- InBi2Te4 (R-3m): r2SCAN+rVV10 layer thickness d (between outermost atomic centres) 11.28 Å, monolayer strain on release from the crystal -0.4 %, centre-to-centre layer separation in the crystal 14.32 Å, minimum interlayer atom–atom distance 3.99 Å
- FeOCl (Pmmn): r2SCAN+U+rVV10 layer thickness d (between outermost atomic centres) 5.25 Å, monolayer strain on release from the crystal 0.0 %, centre-to-centre layer separation in the crystal 7.90 Å, minimum interlayer atom–atom distance 3.64 Å
- H5As3O10 (P-1): r2SCAN+rVV10 layer thickness d (between outermost atomic centres) 5.83 Å, centre-to-centre layer separation in the crystal 5.42 Å, minimum interlayer atom–atom distance 1.64 Å
- YOCl (R-3m): r2SCAN+rVV10 layer thickness d (between outermost atomic centres) 6.32 Å, monolayer strain on release from the crystal 0.0 %, centre-to-centre layer separation in the crystal 9.30 Å, minimum interlayer atom–atom distance 3.71 Å
- In2MgSe2S2 (R-3m): r2SCAN+rVV10 layer thickness d (between outermost atomic centres) 9.81 Å, monolayer strain on release from the crystal 0.0 %, centre-to-centre layer separation in the crystal 12.98 Å, minimum interlayer atom–atom distance 3.92 Å
- CdC12N2H10Br2 (P-1): r2SCAN+rVV10 layer thickness d (between outermost atomic centres) 4.60 Å, centre-to-centre layer separation in the crystal 5.65 Å, minimum interlayer atom–atom distance 2.48 Å
- C5H5AgN2O2 (P2_1/c): r2SCAN+rVV10 layer thickness d (between outermost atomic centres) 6.32 Å, centre-to-centre layer separation in the crystal 6.47 Å, minimum interlayer atom–atom distance 2.19 Å
- NbS2 (Cmcm): r2SCAN+rVV10 layer thickness d (between outermost atomic centres) 3.12 Å, monolayer strain on release from the crystal 0.0 %, centre-to-centre layer separation in the crystal 6.07 Å, minimum interlayer atom–atom distance 3.52 Å
- Ba6AsN (C2/m): r2SCAN+rVV10 layer thickness d (between outermost atomic centres) 3.99 Å
- Au2MgF8 (C2/m): r2SCAN+rVV10 layer thickness d (between outermost atomic centres) 2.91 Å, centre-to-centre layer separation in the crystal 5.19 Å, minimum interlayer atom–atom distance 2.60 Å
- C10H12CoNO7P (P-1): r2SCAN+rVV10 layer thickness d (between outermost atomic centres) 19.77 Å, centre-to-centre layer separation in the crystal 20.14 Å, minimum interlayer atom–atom distance 1.58 Å
- C5H3ClCuNS (P2_1/c): r2SCAN+rVV10 layer thickness d (between outermost atomic centres) 11.57 Å, centre-to-centre layer separation in the crystal 13.37 Å, minimum interlayer atom–atom distance 2.82 Å